Simulation summary

r2SCAN+rVV10 predicts that Au2 Bi1 La2 (P4/mbm) has a unit cell volume of 271.1 Å³ and a number of atoms in the cell of 10.
MACE-MPA-0 (machine-learned potential) gives O4 Sn1 Ti1 (Cmmm) a unit cell volume (Z = 2) of 139.6 Å³ and a volume per atom of 11.63 Å³.
GGA-PBEsol gives Mn8 Nb1 Ru3 (P3m1) a unit cell volume of 140.0 Å³, a number of atoms in the cell of 12 and a volume per atom of 11.67 Å³.
PET-OMat-S+D3(BJ) (machine-learned potential) predicts that Sb4Se3STe2 (Pm) has a unit cell volume of 276.2 Å³ and a number of formula units Z of 1.
HSE06 hybrid DFT gives Hf1 Li1 Se2 (P-3m1) a unit cell volume of 78.53 Å³ and a number of atoms in the cell of 4.
MACE-MPA-0 (machine-learned potential) predicts that Hg1 Pb1 Te2 (R-3m) has a unit cell volume (hexagonal axes, 12 atoms) of 384.0 Å³ and a volume per atom of 32.00 Å³.
DFT-LDA predicts that h-boron nitride (P6_3/mmc) has a unit cell volume (Z = 2) of 34.16 Å³.
GGA-PBEsol predicts that Bi1 O3 Ti1 (R3m) has a unit cell volume (hexagonal axes) of 181.4 Å³, a number of atoms in the cell of 15 and a volume per atom of 12.10 Å³.
GGA-PBEsol predicts that ordered Mg0.5Zn0.5O (C2/c) has a unit cell volume of 305.0 Å³, a number of atoms in the cell of 32 and a volume per atom of 9.531 Å³.
r2SCAN+rVV10 predicts that Bi2 In1 K3 S6 (P-3m1) has a unit cell volume (Z = 1) of 308.4 Å³.
r2SCAN meta-GGA predicts that Cu1 Ga2 O10 Se3 (Pmna) has a unit cell volume (64 atoms) of 845.4 Å³ and a volume per atom of 13.21 Å³.
PET-OMAD-S (machine-learned potential) gives Ga5Al3PSb7 (Pmm2) a unit cell volume of 440.2 Å³ and a number of formula units Z of 1.